Computed values

* Zr3N4 [Pnma], Bi on Zr's site: the study of a defect (r2SCAN, against HSE06's band edges) defect formation energy E_f (EF at midgap, most favorable chemical potentials) 4.13 eV
* δ′-SrSiO₃ [P2₁/c, no. 14], Al in an interstitial position: the study of a defect (r2SCAN, against HSE06's band edges) defect formation energy E_f (EF at midgap, most favorable chemical potentials) 3.02 eV, interstitial formation energy at mid-gap (elemental reference) 1.61 eV
* RaSiO₃ [C2/c, no. 15], N incorporated on the O sublattice: the study of a defect (r2SCAN, against HSE06's band edges) defect formation energy E_f (EF at midgap, most favorable chemical potentials) 1.69 eV
* SnMgAsP [I2₁2₁2₁, no. 24], F in an interstitial position: the study of a defect (r2SCAN+rVV10, against HSE06's band edges) defect formation energy E_f (EF at midgap, most favorable chemical potentials) 1.57 eV, interstitial formation energy at mid-gap (elemental reference) -3.63 eV
* chalcopyrite MgSiP₂ [I4̄2d, no. 122], Si-on-P antisite defect: the study of a defect (r2SCAN, against HSE06's band edges) defect formation energy E_f (EF at midgap, most favorable chemical potentials) 1.77 eV
* B2C18O4F12 [P21/c], interstitial Ni: the study of a defect (r2SCAN+rVV10, against HSE06's band edges) defect formation energy E_f (EF at midgap, most favorable chemical potentials) 3.33 eV, interstitial formation energy at mid-gap (elemental reference) 1.56 eV
* Cu₂SiS₃ [Imm2, no. 44], H in an interstitial position: the study of a defect (r2SCAN, against HSE06's band edges) defect formation energy E_f (EF at midgap, most favorable chemical potentials) 1.68 eV
* SnAl₄O₇ [Pmn2₁, no. 31], F in an interstitial position: the study of a defect (r2SCAN, against HSE06's band edges) defect formation energy E_f (EF at midgap, most favorable chemical potentials) 1.07 eV, interstitial formation energy at mid-gap (elemental reference) -2.73 eV